At the DFT-r2SCAN level, the (110) surface of YAu (space group Cmcm) (ending in Au over Y) shows a tensile surface stress averaged over directions of 1.1 N/m.